DFT results

B4 Mo1 Ti3 in Pm, No. 6, (012)-oriented surface | DFT (r2SCAN) (remark: on the TiMoB2 side of (012), next to Mo) | barrier to splitting adsorbed H2 in r2SCAN: 0.09 eV | transition-state energy for splitting H2 in r2SCAN: -0.52 eV